DFT results

PBE run on Ru₂PtAgAl₄ (R3̄m, No. 166) finished: unit cell volume (hexagonal axes, 24 atoms) = 343.3 Å³, volume per atom = 14.31 Å³
r2SCAN run on NiAs-type PtBi (P6₃/mmc, No. 194) finished: unit cell volume = 92.20 Å³, number of atoms in the cell = 4
PBEsol run on WO₃ (Pm3̄m, No. 221) finished: unit cell volume = 54.31 Å³, number of formula units Z = 1
r2SCAN run on scheelite-type NaReO₄ finished: unit cell volume (Z = 4) = 330.2 Å³
r2SCAN run on pyrochlore Nd₂Zr₂O₇ finished: unit cell volume (Z = 8) = 1227 Å³
r2SCAN run on NaMo₆Se₆S₂ (R3̄, No. 148) finished: unit cell volume (hexagonal axes, Z = 3) = 940.5 Å³
r2SCAN run on BaAgPb (P6̄m2, No. 187) finished: unit cell volume = 96.36 Å³, number of atoms in the cell = 3
BEEF-vdW run on W₄Nb₇Mo (I4/mmm, No. 139) finished: unit cell volume = 412.6 Å³, number of formula units Z = 2
r2SCAN run on BaZn₄Al₄ (F4̄3m, No. 216) finished: unit cell volume (Z = 4) = 716.4 Å³
N12 run on Hf₂Zr₄TiVN₄ (Imm2, No. 44) finished: unit cell volume = 343.0 Å³, number of atoms in the cell = 24, volume per atom = 14.29 Å³
MS1 run on KRb₂F₃ (I4/mmm, No. 139) finished: unit cell volume = 360.8 Å³, number of atoms in the cell = 12
r2SCAN run on Pr₂ZrO₂ (I4/mmm, No. 139) (remark: doubtful: it relaxed to a cell whose proportions differ from the given one's by over 8%) finished: unit cell volume = 243.3 Å³, number of formula units Z = 2
MACE-MPA-0 (machine-learned potential) run on Cu4Si (I4/m) finished: unit cell volume = 119.2 Å³, number of atoms in the cell = 10
MACE-MPA-0 (machine-learned potential) run on Pd8PI (P-4) finished: unit cell volume = 166.4 Å³, number of atoms in the cell = 10, volume per atom = 16.64 Å³
r2SCAN run on NaTiHg (P4/nmm, No. 129) finished: unit cell volume (Z = 2) = 137.2 Å³
EAM (force field) run on W (Pm3̄n, No. 223) finished: unit cell volume = 132.7 Å³, number of atoms in the cell = 8